Calculated properties

- O9 Ti2 V4 (P-3c1): r2SCAN+U isochoric molar heat capacity at 50 K 16 J/(mol K), isochoric molar heat capacity at 100 K 81 J/(mol K), isochoric molar heat capacity at 200 K 212 J/(mol K), isochoric molar heat capacity at 298 K 280 J/(mol K), isochoric molar heat capacity at 600 K 346 J/(mol K), isochoric molar heat capacity at 1000 K 363 J/(mol K)